At the r2SCAN, harmonic level, MgO [Fm-3m] shows an ω_upper/ω_lower of the lowest phonon gap (r2SCAN, 1 if none) of 1, a r2SCAN zero-point vibrational energy of 74.8 meV/atom, a S_vib(298 K, r2SCAN) of 26.8 J/(mol K) and a harmonic ρc_v(298 K) from r2SCAN of 3.27 MJ/(m³·K). Experimentally, it has a standard entropy of 27.91 J/(mol K) (microcrystalline).
According to r²SCAN, Zr₆InBi [Amm2] has a distance to the convex hull of 39 meV/atom, a cohesive energy E_c of 5.12 eV atom⁻¹, a N(E_F) of 0.68 per eV per atom, an unrenormalized Sommerfeld coefficient γ_0 of 12.88 mJ/(mol K²), a density of 7.93 g/cm^3 and a formation energy with SOC of -0.257 eV atom⁻¹.
According to r²SCAN, Sr3ZnPtO6 [R-3c] has an incompressibility at 300 K of 114 GPa, a heat capacity C_p at 300 K of 234 J/(mol K) and a gravimetric heat capacity (T = 300 K) of 0.378 J/g·K.
According to r²SCAN, La3RhAu [Cmcm] has a distance to the convex hull of 25 meV/atom, a cohesive energy E_c of 4.84 eV atom⁻¹, a N(E_F) of 0.86 per eV per atom, an unrenormalized Sommerfeld coefficient γ_0 of 10.10 mJ/(mol K²), a density of 7.91 g/cm^3 and a formation energy with SOC of -0.716 eV atom⁻¹.
According to PBEsol+DMFT, Hf2CoSn3 [Cmmm] has a Sommerfeld coefficient γ of 16.572 mJ/(mol K²).
At the r²SCAN level, Sr₆GaN₅ [P6₃/mcm] shows a S_vib(50 K) of 34 J/(mol K), a S_vib(100 K) of 113 J/(mol K), a S_vib(200 K) of 250 J/(mol K), a S_vib(298 K) of 349 J/(mol K), a S_vib(600 K) of 544 J/(mol K) and a S_vib(1000 K) of 694 J/(mol K).
According to r2SCAN+rVV10, Hg₂CdSeS₂ [Cmc2₁] has an isochoric molar heat capacity at 50 K of 66.6 J/(mol K), an isochoric molar heat capacity at 100 K of 103.8 J/(mol K), an isochoric molar heat capacity at 200 K of 133.2 J/(mol K), an isochoric molar heat capacity at 298 K of 141.6 J/(mol K), an isochoric molar heat capacity at 600 K of 147.6 J/(mol K) and an isochoric molar heat capacity at 1000 K of 148.8 J/(mol K).
At the PBEsol+DMFT level, VSe [P-6m2] shows a Sommerfeld coefficient γ of 7.902 mJ/(mol K²).
According to r2SCAN, quasi-harmonic to first order, at constant pressure, with the electrons' part, if any, FeCoB2 [Pmc21] has a heat capacity at constant pressure at 300 K (r2SCAN) of 74.8 J/(mol K).
At the r2SCAN+rVV10 level, ErAgTe₂ [P-42₁m] shows a S_vib(50 K) of 39.6 J/(mol K), a S_vib(100 K) of 89.6 J/(mol K), a S_vib(200 K) of 152.4 J/(mol K), a S_vib(298 K) of 191.2 J/(mol K), a S_vib(600 K) of 260.4 J/(mol K) and a S_vib(1000 K) of 311.2 J/(mol K).
At the r2SCAN+rVV10 level, CsRb₂Te₂ [Cmcm] shows a distance to the convex hull of 75 meV/atom, a cohesive energy E_c of 2.59 eV atom⁻¹, a N(E_F) of 0.07 per eV per atom, an unrenormalized Sommerfeld coefficient γ_0 of 0.85 mJ/(mol K²), a density of 3.85 g/cm^3 and a formation energy with SOC of -1.092 eV atom⁻¹.
According to r²SCAN, IrSiS [P2₁/c] has an isochoric molar heat capacity at 50 K of 9.3 J/(mol K), an isochoric molar heat capacity at 100 K of 27.3 J/(mol K), an isochoric molar heat capacity at 200 K of 52.5 J/(mol K), an isochoric molar heat capacity at 298 K of 63.0 J/(mol K), an isochoric molar heat capacity at 600 K of 71.4 J/(mol K) and an isochoric molar heat capacity at 1000 K of 73.5 J/(mol K).